DFT results

When Nb8Fe3MnO24 (space group P2) is calculated with HSE06, on the structure from r2SCAN+U, of the electrons alone, at long wavelengths, the birefringence is 0.112 and the index of refraction (n) is 2.222.